formula & space group & system & functional & remark & result \\
\hline
Fm-3m Al(111) on Fm-3m Rb2Se(111) & - & - & r2SCAN+rVV10 & this method failed a lab check: work of separation & work of separation 0.317 J m-2 \\
HfSeHI & Cm & - & DFT-LDA & - & average volume per atom 19 Å3/atom \\
Rb2HgAsBr6 & Fm-3m & (110) surface & r2SCAN meta-GGA & - & vacuum work function 5.1 eV \\
NbMnFeAl & F-43m & (100) surface & r2SCAN meta-GGA & - & specific surface energy 2.2 J m-2 \\
LaYCu$_{2}$Se$_{4}$ & P-3m1 & - & HSE06 hybrid DFT & - & computed energy gap 2.6 eV \\
CuV3O8 & P-1 & at 600 K & r2SCAN meta-GGA & - & frequency ω at which the normalized cumulative κ$_{L}$ reaches 50% 68 1/cm; frequency ω at which the normalized cumulative κ$_{L}$ reaches 90% 274 1/cm \\
Sr$_{4}$Nb$_{2}$O$_{9}$ & P6$_{3}$/m & lanthanum incorporated on the strontium sublattice (La$_{Sr}$), site 2b at 0 0 0 & HSE06 hybrid DFT & - & (1+/0) CTL above the VBM 4.55 eV; (1+/0) CTL below the CBM 0.86 eV \\
K$_{2}$Na$_{3}$H$_{5}$ & C2/m & - & r2SCAN meta-GGA & - & distance between the nearest sodium and hydrogen atoms 2.27 angstrom; distance between the nearest potassium and hydrogen atoms 2.75 angstrom \\